Formula; Symmetry; Theory; Result
Nb; Fd-3m; r2SCAN+SOC; "volume of the unit cell 449.9 Å³; number of atoms in the cell 24"
MgZrCo4; F-43m; EAM (force field); "volume of the unit cell (Z = 4) 337.9 Å³; volume per atom 14.08 Å³"
SrPdCl6; R-3; PET-MAD-S 1.6+D3(BJ) (machine-learned potential); volume of the unit cell (hexagonal axes, 24 atoms) 606.6 Å³
SnPbGeTe3; Cc; PBEsol; volume of the unit cell (24 atoms) 729.8 Å³